compound & symmetry & method & surface energy σ [J/m2] \\
\hline
(116)-oriented Be$_{2}$SnSiAs$_{4}$ surface & No. 82 & r²SCAN & 1.0 \\